DFT results

Calculations on zinc-blende TaN in F-43m with DFT (PBE) yield a conventional cell volume (8 atoms) of 107.9 Å³.
Calculations on SnCdCs2Br2Cl4 in I4/mmm with DFT (PBEsol) yield a cell volume of 645.0 Å³ and a number of formula units Z of 2.
With DFT (r2SCAN), we obtain for CaAuSb in F-43m a unit cell volume of 309.9 Å³ and a number of atoms in the cell of 12.
Calculations on Rh3MgB in Pm-3m with DFT (r2SCAN) yield a unit cell volume of 67.50 Å³ and a number of formula units Z of 1.
With vdW-DF2, we obtain for BaCu2GeS4 in P3121 a cell volume V (Z = 3) of 607.0 Å³.
With DFT (r2SCAN), we obtain for B2 RuNb in Pm-3m a conventional cell volume of 31.51 Å³, a number of atoms in the cell of 2 and a volume per atom of 15.76 Å³.
Calculations on Be2Si2AsP3 in Pm with vdW-DF-cx yield a cell volume of 138.5 Å³ and a number of formula units Z of 1.
Calculations on NaNiF4 in P312 with r2SCAN+U yield a volume of the conventional unit cell of 224.3 Å³, a number of atoms in the cell of 18 and a volume per atom of 12.46 Å³.
With revPBE0, we obtain for Zn3Cd3S5Te in P3m1 a unit cell volume (12 atoms) of 293.3 Å³.
With MACE-MPA-0+D3(BJ) (machine-learned potential), we obtain for Ga3AsN2 in Cmc2_1 a unit cell volume of 346.3 Å³, a number of atoms in the cell of 24 and a volume per atom of 14.43 Å³.
With PET-MAD-S 1.6 (machine-learned potential), we obtain for SnHfGe2O8 in I-4 a cell volume (24 atoms) of 248.0 Å³.
With PET-OMat-S (machine-learned potential), we obtain for V3CrC2N2 in P-6m2 a volume of the conventional unit cell (8 atoms) of 70.14 Å³.
Calculations on Cd3Pd2 in P-3m1 with PET-OMAD-S (machine-learned potential) yield a cell volume (5 atoms) of 95.91 Å³.
With SevenNet-0 (machine-learned potential), we obtain for HgTe in P4_2/mnm a cell volume of 312.3 Å³, a number of atoms in the cell of 8 and a volume per atom of 39.04 Å³.
Calculations on Ti2La2O5S2 in I4/mmm with DFT (r2SCAN) yield a conventional cell volume of 356.0 Å³ and a number of formula units Z of 2.
Calculations on Rb3PtVO4 in Cmcm with PBE+U yield a unit cell volume of 731.2 Å³ and a number of formula units Z of 4.